InLa12Si6 [Im-3] by r2SCAN meta-GGA => shear modulus 15.7 GPa, Young's modulus 41.7 GPa, Poisson ratio 0.33, density 5.48 g/cm³, hydrostatic bulk modulus 41.0 GPa, universal anisotropy index 0.92
Ga2MnHf [Pnma] by r2SCAN meta-GGA => volume 16.1 Å³/atom
Ca3SiS [Imma] by mTASK => hole mass (harmonic mean over directions) 0.910 m_e
Ga2HgTeS3 [P1] by r²SCAN+rVV10 => electrons per atom (filled shells, Hg 5d) 9.9, band centre from the valence band top (filled shells, Hg 5d) -6.43 eV, electrons per atom (filled shells, Ga 4s) 1.0, band centre from the valence band top (filled shells, Ga 4s) -7.45 eV, electrons per atom (filled shells, Ga 4p) 1.8, electrons per atom (filled shells, Te 5s) 1.7
PdYAsP [P4/nmm] by MACE-MPA-0 (machine-learned potential) => highest zone-centre vibration of the computed cell 237.2 cm⁻¹
Hf4C2As [Cmcm] by r2SCAN meta-GGA => states at the Fermi level 0.25 per eV per atom
Ti2HfS6 [P-31m], at 300 K by r²SCAN+rVV10 => median speed (heat carriers along the best direction) 2.8 km/s, median lifetime (heat carriers along the best direction) 24 ps
stannite CdCu2GeSe4 [I-42m], V_Cd defect, in the growth that favours it most by r²SCAN with HSE06 band edges (remark: further charges may be stable) => formation energy with Fermi level in mid gap 1.12 eV
Sn2CoF11 [Ibam], 119Sn nuclear gamma resonance (NGR) spectrum by r2SCAN meta-GGA => isomer shift against CaSnO3 or SnO2 (Sn) -0.36 mm/s, quadrupole splitting (Sn) 0.81 mm/s, field gradient Vzz (Sn) -8.75 ×10²¹ V/m², field gradient's asymmetry (Sn) 0.86
Pa-3 magnesium ditelluride (100)/P213 RuGe (100) heterostructure by r²SCAN+rVV10 with HSE06 band edges => valence offset (film less substrate) -0.0782 eV, conduction offset (film less substrate) 1.11 eV
GaAgCa4 [P4/mmm] by r2SCAN meta-GGA => mean Bader basin volume (Ca) 19.9 Å³, mean Bader basin volume (Ag) 55.2 Å³, mean Bader basin volume (Ga) 48.4 Å³
Cu2HgSiTe4 [Pc], temperature: 300 by Boltzmann equation in PET-MAD, on a structure that the potential relaxed and DFT didn't => mean lattice thermal conductivity at 300 K by the Boltzmann equation in a learned potential 1.76 W/(m K), lattice thermal conductivity in its best direction at 300 K by the Boltzmann equation in a learned potential 1.92 W/(m K), lattice thermal conductivity in its worst direction at 300 K by the Boltzmann equation in a learned potential 1.59 W/(m K), ratio of the best direction's lattice thermal conductivity to the worst's at 300 K by the Boltzmann equation in a learned potential 1.21, mean lattice thermal conductivity with one isotope of each element at 300 K by the Boltzmann equation in a learned potential 1.78 W/(m K), mean width of the phonons, as a share of their frequency, at 300 K by the Boltzmann equation in a learned potential 2.19 %
Ti4AsSe5 [C2/m] by r2SCAN meta-GGA => formation energy -1.21 eV/atom
Cu2Pd5La2 [P4/mmm] by r2SCAN meta-GGA => shear modulus 25.8 GPa, Young's modulus 72.1 GPa, Poisson ratio 0.40, density 9.48 g/cm³, hydrostatic bulk modulus 115 GPa, universal anisotropy index 0.53
RbC8 [Fddd] by r2SCAN meta-GGA => permittivity at 633 nm (ε1) -1.4, permittivity at 633 nm (ε2) 0.58
Sb_Si substitutional impurity at the WSi2(110)∥Si(001) interface, 1.12×10¹⁴ per cm² by HSE06 hybrid DFT (remark: a nearly equal site gives another shift; an idealized interface; the same calculation in r2SCAN failed its lab check) => electron barrier 0.63 eV, hole barrier 0.52 eV